## Sc4Zr5 in I4/mmm
PBEsol results
unit cell volume: 407.1 Å³
number of formula units Z: 2

## Sn<sub>2</sub>Cd<sub>2</sub>Sb<sub>3</sub>As in C2
r²SCAN+rVV10 results
unit cell volume (16 atoms): 523.2 Å³
volume per atom: 32.70 Å³

## AgPN<sub>2</sub> in I-42d
HSE06 results
unit cell volume: 176.0 Å³
number of atoms in the cell: 16
volume per atom: 11.00 Å³

## In<sub>5</sub>NP<sub>3</sub>As in Imm2
LDA results
unit cell volume: 462.6 Å³
number of atoms in the cell: 20
volume per atom: 23.13 Å³

## SiGe in Pmma
GFN1-xTB (tight binding) results
unit cell volume (4 atoms): 92.41 Å³
volume per atom: 23.10 Å³

## AgSrSi in P6<sub>3</sub>/mmc
HSE06 results
unit cell volume: 152.9 Å³
number of atoms in the cell: 6

## Sn<sub>5</sub>Ru<sub>4</sub>Ni<sub>2</sub>Y<sub>3</sub> in Immm
r2SCAN results
unit cell volume: 545.4 Å³
number of formula units Z: 2

## monoclinic HfO<sub>2</sub> in P2<sub>1</sub>/c
LDA results
unit cell volume: 132.1 Å³
number of atoms in the cell: 12
volume per atom: 11.01 Å³

## alpha-Ca
vdW-DF results
unit cell volume (4 atoms): 165.8 Å³

## AlMo31O48 in R3
r²SCAN+U results
unit cell volume (hexagonal axes, 240 atoms): 2861 Å³
volume per atom: 11.92 Å³

## TiVNi2Ga2 in P63/mmc
PBE results
unit cell volume: 161.0 Å³
number of formula units Z: 2
volume per atom: 13.42 Å³

## Ni<sub>4</sub>WMo<sub>3</sub>V<sub>8</sub> in I4/mmm
HSE12 results
remark: doubtful: the cell isn't fully relaxed
unit cell volume: 415.8 Å³
number of atoms in the cell: 32

## CuHg<sub>6</sub> in R-3m
r²SCAN+SOC results
unit cell volume (hexagonal axes): 474.1 Å³
number of formula units Z: 3
volume per atom: 22.58 Å³

## Nb<sub>2</sub>GeSn in P-6m2
PET-MAD-S 1.6 (machine-learned potential) results
unit cell volume: 208.4 Å³
number of formula units Z: 2

## BiNbK<sub>2</sub>O<sub>6</sub> in R3
PBEsol results
unit cell volume (hexagonal axes, 30 atoms): 485.0 Å³

## ZnTe in Cmcm
r²SCAN+rVV10 results
unit cell volume (Z = 4): 194.3 Å³

## PdPtAgTa in I-4m2
HSE06 results
unit cell volume: 126.2 Å³
number of atoms in the cell: 8

## Sn<sub>2</sub>HfSiO<sub>8</sub> in Pm
PBEsol results
unit cell volume: 133.8 Å³
number of atoms in the cell: 12

## PbO<sub>2</sub> in I4<sub>1</sub>/amd
SevenNet-l3i5 (machine-learned potential) results
unit cell volume (Z = 4): 201.5 Å³
volume per atom: 16.80 Å³

## IrThH in P-6m2
r2SCAN results
unit cell volume (Z = 1): 52.20 Å³
volume per atom: 17.40 Å³

## Fe<sub>2</sub>CuAuO<sub>4</sub> in P-6m2
r2SCAN results
unit cell volume (Z = 1): 94.88 Å³
volume per atom: 11.86 Å³

## Al<sub>3</sub>Co in P6<sub>3</sub>/mmc
r²SCAN+rVV10 results
unit cell volume: 109.5 Å³
number of atoms in the cell: 8

## NpCl<sub>4</sub> in C2/m
r²SCAN+rVV10 results
unit cell volume: 534.2 Å³
number of atoms in the cell: 20

## FeF<sub>3</sub> in P6<sub>3</sub>/mmc
r²SCAN+U results
unit cell volume: 115.2 Å³
number of atoms in the cell: 8